Calculated properties

Within r2SCAN+rVV10, ScCl3 (R-3) (at 300 K) is found to have a median speed (heat carriers along the worst direction) of 1.5 km/s and a median lifetime (heat carriers along the worst direction) of 9.3 ps.

cristobalite silica (P4₁2₁2, No. 92) (at T = 300 K) was studied in r2SCAN, where its median speed (heat carriers) equals 4.3 km/s.

ZnLaCsTe₃ (Cmcm, No. 63) (at T = 300 K) was studied in r2SCAN+rVV10, where its median speed (heat carriers along the best direction) equals 1.2 km/s and its median lifetime (heat carriers along the best direction) equals 9.5 ps.

Within r2SCAN+rVV10, RhSbS₄ (C2/m, No. 12) (at T = 300 K) is found to have a median speed (heat carriers along the best direction) of 3.0 km/s and a median lifetime (heat carriers along the best direction) of 26 ps.

Within r2SCAN, CaB4O6F2 (P-1) (at 300 K) is found to have a median speed (heat carriers along the best direction) of 2.3 km/s.

2H-gallium(II) sulfide (at T = 600 K) was studied in r2SCAN+rVV10, where its median speed (heat carriers along the worst direction) equals 1.2 km/s and its median lifetime (heat carriers along the worst direction) equals 33 ps.

Within r2SCAN+rVV10, Be₂(BO₃)(OH)·H₂O (P1, No. 1) (at T = 300 K) is found to have a median speed (heat carriers along the best direction) of 3.9 km/s and a median lifetime (heat carriers along the best direction) of 3.0 ps.

Within r2SCAN, TiGa₄O₈ (C2/m, No. 12) (at T = 600 K) is found to have a median speed (heat carriers along the worst direction) of 2.2 km/s and a median lifetime (heat carriers along the worst direction) of 3.4 ps.

TaCuO₃ (C2/m, No. 12) (at T = 300 K) was studied in r2SCAN, where its median speed (heat carriers along the best direction) equals 2.2 km/s and its median lifetime (heat carriers along the best direction) equals 27 ps.

Within r2SCAN+rVV10, CrCu₂S₄ (I4̄2m, No. 121) (at T = 600 K) is found to have a median speed (heat carriers along the worst direction) of 1.4 km/s and a median lifetime (heat carriers along the worst direction) of 19 ps.

Within r2SCAN, BaB₂S₄ (P2₁/c, No. 14) (at T = 300 K) is found to have a median speed (heat carriers along the best direction) of 1.8 km/s and a median lifetime (heat carriers along the best direction) of 13 ps.

CuSr₂O₂I₂ (I4/mmm, No. 139) (at T = 600 K) was studied in r2SCAN+rVV10, where its median speed (heat carriers along the best direction) equals 1.9 km/s and its median lifetime (heat carriers along the best direction) equals 4.1 ps.